Simulation summary

The 99Ru Mössbauer spectrum of MoCo2Ru [#123] was studied in DFT-r2SCAN, where its isomer shift against Ru metal (Ru) equals 0.09 mm/s, its quadrupole coupling (Ru) equals -0.04 mm/s, its field gradient Vzz (Ru) equals -0.52 ×10²¹ V/m² and its field gradient's asymmetry (Ru) equals 0.00.
Within DFT-r2SCAN, Hf3Ti3GaSb2 [P-62m] is found to have a plasma frequency of 1.71 eV, a rms Fermi velocity of 2.82 ×10⁵ m/s, a resistivity times mean free path of 51.3 ×10⁻¹⁶ Ω m², a lowest plasma frequency of 1.25 eV, a highest plasma frequency of 2.37 eV and a resistivity times mean free path along best axis of 27.8 ×10⁻¹⁶ Ω m².
Nb6AgBi [#200] was studied in DFT-r2SCAN, where its formation energy equals 0.13 eV per atom.
Im-3m W(110) on Fm-3m Ba2MgWO6(110) was studied in r²SCAN+rVV10 (remark: this method failed a lab check: work of separation), where its work of separation equals 1.82 J/m².